Crystal; Symmetry; Theory; Result; experimental value
YInF6; Amm2; r2SCAN; density 5.80 g/cm3; -
half-Heusler ZrCoBi; -; r2SCAN; "density 10.09 g/cm3; energy relative to competing phases -94 meV/atom; atomisation energy per atom 4.65 eV per atom"; -
Ni6ZnSn; Fm-3m; r2SCAN; "density 9.39 g/cm3; energy relative to competing phases 34 meV/atom; DOS at the Fermi level 0.58 per eV per atom"; -
CsBaAcCl6; P-6; PBE; "density 4.19 g/cm3; energy relative to competing phases 15 meV/atom; atomisation energy per atom 4.11 eV per atom"; -
Na5Li4Ta3S12; I-42m; r2SCAN; "density 2.98 g/cm3; atomisation energy per atom 4.30 eV per atom"; -
ErCuS2; P3m1; rev-vdW-DF2; "density 6.20 g/cm3; energy relative to competing phases 6 meV/atom"; ErCuS2 (orthorhombic ErCuS2 type, P212121): density 6 g/cm³ (X-ray density)
Bi2CoMnO6; P2_1/c; r2SCAN+U; "density 8.82 g/cm3; energy relative to competing phases 29 meV/atom"; -
NaSnAs; P63mc; PBE; "density 4.24 g/cm3; atomisation energy per atom 2.74 eV per atom"; -
ScPtZn; Cmcm; r2SCAN; "density 9.88 g/cm3; atomisation energy per atom 4.74 eV per atom; DOS at the Fermi level 0.44 per eV per atom"; -
Zn2MoO4Br2; C2; r2SCAN+D4; "density 3.68 g/cm3; energy relative to competing phases 55 meV/atom"; -
BeCN2; P2_1/c; r2SCAN; "density 2.70 g/cm3; energy relative to competing phases -80 meV/atom; atomisation energy per atom 5.84 eV per atom"; -
Ta2BAs; P6_3/mmc; PBE; "density 12.50 g/cm3; energy relative to competing phases -5 meV/atom; atomisation energy per atom 7.06 eV per atom; DOS at the Fermi level 0.22 per eV per atom"; -
BaSrGeO4; Pnma; r2SCAN; "density 5.46 g/cm3; energy relative to competing phases 6 meV/atom; atomisation energy per atom 5.46 eV per atom"; -
Fe5Nb2O12; R3; r2SCAN+rVV10; "density 5.26 g/cm3; atomisation energy per atom 5.92 eV per atom"; -
CuCr2Se3Cl; R-3m; r2SCAN; "density 5.05 g/cm3; energy relative to competing phases 56 meV/atom; atomisation energy per atom 3.62 eV per atom"; -
scheelite-type barium molybdate(VI); -; r2SCAN; "density 4.90 g/cm3; energy relative to competing phases -114 meV/atom; atomisation energy per atom 5.91 eV per atom"; density 4.975 g/cm³ (scheelite)
Cs2CdHfS4; Fddd; PBE; "density 3.90 g/cm3; energy relative to competing phases 35 meV/atom; atomisation energy per atom 3.88 eV per atom"; -
CsI4; P2_1/c; r2SCAN+rVV10; "density 4.66 g/cm3; energy relative to competing phases -7 meV/atom; atomisation energy per atom 2.09 eV per atom"; -
Tl3V2Br9; P6_3/mmc; r2SCAN+U+rVV10; "density 5.76 g/cm3; energy relative to competing phases -10 meV/atom"; -
HfCuAl; Imma; r2SCAN; "density 9.43 g/cm3; atomisation energy per atom 5.02 eV per atom; DOS at the Fermi level 0.55 per eV per atom"; -
Ba3Fe2O8; C2; r2SCAN; "density 5.37 g/cm3; energy relative to competing phases 16 meV/atom; atomisation energy per atom 5.14 eV per atom"; -
InSnCl3; P6_3mc; r2SCAN; "density 2.29 g/cm3; energy relative to competing phases 97 meV/atom; atomisation energy per atom 2.93 eV per atom"; -
sulvanite copper niobium sulfide; -; r2SCAN; "density 4.14 g/cm3; energy relative to competing phases -59 meV/atom; atomisation energy per atom 4.46 eV per atom"; -
beta-LuAlB4; -; r2SCAN; "density 6.95 g/cm3; energy relative to competing phases -39 meV/atom; atomisation energy per atom 5.98 eV per atom; DOS at the Fermi level 0.11 per eV per atom"; -